First-principles data

r2SCAN predicts that PdPtCu2 in P4/mmm has a cell volume V (Z = 1) of 53.40 Å³.
r2SCAN gives SrAgF₄ in I4/mcm a cell volume V of 370.2 Å³ and a number of atoms in the cell of 24.
LDA predicts that ZrS₂ (zirconium disulfide) in P4₂/nmc has a cell volume V (6 atoms) of 117.4 Å³.
Hartree-Fock+SOC predicts that Ca₂BiSbO₆ in C2/m has a cell volume V of 279.3 Å³ and a number of atoms in the cell of 20.